{"compound": "corundum-type Mg4Ta2O9", "method": "G0W0 from r2SCAN (with r2SCAN's spin-orbit coupling added)", "theoretical direct bandgap Eg,dir (G0W0 with SOC) [eV]": 6.94, "theoretical energy of the minimum direct gap above Eg in G₀W₀ with SO coupling [eV]": 0.00}
{"compound": "Li2 Sn1 Te4 Zn1", "space_group": "I-4", "method": "G0W0 from r2SCAN (with r2SCAN's spin-orbit coupling added)", "theoretical direct bandgap Eg,dir (G0W0 with SOC) [eV]": 2.13, "theoretical energy of the minimum direct gap above Eg in G₀W₀ with SO coupling [eV]": 0.16}
{"compound": "PbVO3Cl", "space_group": "Pnma", "method": "G0W0 from r2SCAN (with r2SCAN's spin-orbit coupling added)", "theoretical direct bandgap Eg,dir (G0W0 with SOC) [eV]": 3.94, "theoretical energy of the minimum direct gap above Eg in G₀W₀ with SO coupling [eV]": 0.22}
{"compound": "Ca2 Hf1 O6 Zr1", "space_group": "P4_2/n", "method": "G0W0 from r2SCAN (with r2SCAN's spin-orbit coupling added)", "theoretical direct bandgap Eg,dir (G0W0 with SOC) [eV]": 6.38, "theoretical energy of the minimum direct gap above Eg in G₀W₀ with SO coupling [eV]": 0.02}